We ran HSE06 on strontium pyroniobate (#12) and found that its volume of the conventional unit cell (Z = 2) is 391.0 Å³.
We ran PET-OMAD-S (machine-learned potential) on LaPtAlSi$_2$ (#107) and found that its volume of the conventional unit cell (10 atoms) is 185.3 Å³.
When Fe$_2$AlGe (#225) is calculated with r2SCAN, the volume of the conventional unit cell (Z = 4) is 188.2 Å³.
When Y11RuF36 (P1) is calculated with r2SCAN, the volume of the conventional unit cell is 547.2 Å³ and the number of atoms in the cell is 48.
When Ti$_4$SnPN$_2$ (#187) is calculated with r2SCAN, the volume of the conventional unit cell is 106.0 Å³ and the number of atoms in the cell is 8.
We ran r2SCAN on Hf3RhO (Cmcm) and found that its volume of the conventional unit cell (20 atoms) is 324.6 Å³.
We ran PBEsol on layered antiperovskite Na$_4$OI$_2$ and found that its volume of the conventional unit cell is 340.9 Å³ and its number of formula units Z is 2.
We ran HSE06 on strontium borophosphate (#152) and found that its volume of the conventional unit cell is 279.8 Å³ and its number of atoms in the cell is 24.
When Sr$_2$Pt$_4$GeSb$_3$ (#115) is calculated with r2SCAN, the volume of the conventional unit cell is 224.6 Å³, the number of formula units Z is 1 and the volume per atom is 22.46 Å³.
We ran r2SCAN+rVV10 on Co$_2$MnSn (#225) and found that its volume of the conventional unit cell (16 atoms) is 208.6 Å³.
When LaRuCo$_2$ (#160) is calculated with r2SCAN, the volume of the conventional unit cell (hexagonal axes, 12 atoms) is 231.2 Å³.
We ran r2SCAN on W5Ge3 (I4/mcm) and found that its volume of the conventional unit cell is 484.7 Å³, its number of formula units Z is 4 and its volume per atom is 15.15 Å³.
We ran r2SCAN on HfTi$_2$ (#187) and found that its volume of the conventional unit cell (3 atoms) is 55.98 Å³ and its volume per atom is 18.66 Å³.
When Hf$_2$Zn$_3$ (#63) is calculated with r2SCAN, the volume of the conventional unit cell is 343.6 Å³ and the number of formula units Z is 4.
When Cs$_2$PdTeO$_6$ (#164) is calculated with revTPSS, the volume of the conventional unit cell is 195.6 Å³, the number of atoms in the cell is 10 and the volume per atom is 19.56 Å³.
When chromium tetraboride (#58) is calculated with PET-OMat-S (machine-learned potential), the volume of the conventional unit cell is 73.78 Å³ and the number of atoms in the cell is 10.
When SrRhO$_6$I (#149) is calculated with r2SCAN+rVV10, the volume of the conventional unit cell is 124.8 Å³, the number of atoms in the cell is 9 and the volume per atom is 13.87 Å³.
When Sc9Mg3B12F2 (P31m) is calculated with r2SCAN, the volume of the conventional unit cell is 335.4 Å³, the number of atoms in the cell is 26 and the volume per atom is 12.90 Å³.
We ran PET-OMat-S (machine-learned potential) on CuGeAsSe (#160) and found that its volume of the conventional unit cell (hexagonal axes) is 271.3 Å³ and its number of atoms in the cell is 12.
We ran PET-OMat-S (machine-learned potential) on BaSnSTe (Pmm2) and found that its volume of the conventional unit cell is 285.7 Å³ and its number of atoms in the cell is 8.
When LuY2Fe3Co6 (R-3m) is calculated with r2SCAN, the volume of the conventional unit cell (hexagonal axes) is 529.4 Å³ and the number of atoms in the cell is 36.
When diarsenic pentoxide (#52) is calculated with r2SCAN, the volume of the conventional unit cell is 779.5 Å³ and the number of formula units Z is 8.
When Ti$_3$Ta$_3$GeSi$_2$ (#189) is calculated with vdW-DF2, the volume of the conventional unit cell (9 atoms) is 151.7 Å³.
We ran PET-OMat-S (machine-learned potential) on scheelite holmium orthovanadate and found that its volume of the conventional unit cell (24 atoms) is 289.0 Å³.
We ran HSE12s on AgAlS2 (Pna21) and found that its volume of the conventional unit cell (Z = 4) is 343.8 Å³ and its volume per atom is 21.49 Å³.
We ran r2SCAN on MgY$_2$F$_8$ (#12) and found that its volume of the conventional unit cell is 283.9 Å³ and its number of atoms in the cell is 22.
We ran r2SCAN on ScIn$_2$Ga$_4$AlAs$_8$ (#6) and found that its volume of the conventional unit cell is 399.0 Å³ and its number of atoms in the cell is 16.
We ran PBEsol on indium(III) phosphide and found that its volume of the conventional unit cell is 203.2 Å³ and its number of atoms in the cell is 8.
When AlBSb$_2$ (#115) is calculated with r2SCAN, the volume of the conventional unit cell (8 atoms) is 187.7 Å³ and the volume per atom is 23.46 Å³.
We ran PET-OMat-S (machine-learned potential) on TaW (#141) and found that its volume of the conventional unit cell (Z = 8) is 273.1 Å³.
We ran r2SCAN+U on BaCoWO$_6$ (#149) and found that its volume of the conventional unit cell (9 atoms) is 128.4 Å³.
When chalcopyrite MgSnAs$_2$ (#122) is calculated with HSEsol, the volume of the conventional unit cell is 432.5 Å³ and the number of formula units Z is 4.